DFT results

orthorhombic MgGe2Se3 (Immm), hole-type charge carriers by r2SCAN + SOC (remark: The undoped crystal's own electrons and holes change the coefficient by 10 μV/K or more up to 10¹⁹ per cm³ at 900 K, and the second set's often at heavier doping and lower temperature too. Those values hang on the gap, and on giving electrons and holes the same relaxation time. r2SCAN usually makes a gap too narrow. HSE06 gives these bands a gap of 0.88 eV) → thermopower S with 1e+18 carriers/cm³ at 900 K 178 μV/K, thermopower S with 1e+19 carriers/cm³ at 900 K 335 μV/K, thermopower S with 1e+20 carriers/cm³ at 900 K 180 μV/K, thermopower S with 1e+21 carriers/cm³ at 900 K 94 μV/K
MnP-type NiSi (Pnma) by PBEsol → electron-phonon resistivity at 300 K 9 uOhm cm [lab value: resistivity = 20.3 μΩ cm (bulk material, depends strongly on preparation)]
orthorhombic GaTaO4 (Pna2_1), calculated at 600 K by r²SCAN → frequency at 50% cumulative lattice thermal conductivity 62 cm-1, frequency at 90% cumulative lattice thermal conductivity 307 cm-1
orthorhombic PbSe (Cmcm), conduction-band electrons by HSE06 + SOC → thermopower S with 1e+18 carriers/cm³ at 600 K -570 μV/K, thermopower S with 1e+19 carriers/cm³ at 600 K -376 μV/K, thermopower S with 1e+20 carriers/cm³ at 600 K -204 μV/K, thermopower S with 1e+21 carriers/cm³ at 600 K -81 μV/K